Calculated properties

a learned potential, quasi-harmonic to first order, on a structure that the potential relaxed and DFT didn't predicts that monoclinic LiMnO2 (C2/m) has an average linear thermal expansion coefficient at 300 K (machine-learning potential) of 21.9 ppm/K, a mean Grüneisen constant at 300 K using a machine-learned force field of 1.88 and a thermal pressure coefficient at 300 K from a machine-learning potential of 6.50 MPa/K.
PET-OMat-S (machine-learned potential) predicts that cubic Laves phase LaAl2 (Fd-3m, #227) has an atomic volume of 22.6 Å³ per atom.